Simulation summary

compound; space group; functional; result
Hf5Ta; P-62m; PET-OMAD-S (machine-learned potential); "volume of the conventional unit cell (6 atoms) 126.1 Å³; volume per atom 21.01 Å³"
ordered Rb0.5K0.5O; No. 15; DFT (PBEsol); unit-cell volume (16 atoms) 321.3 Å³
Sc2PS; No. 12; r2SCAN-L; volume of the conventional unit cell (Z = 2) 145.6 Å³
CdNaRbTe2; No. 119; r2SCAN+D4; unit cell volume (Z = 2) 346.2 Å³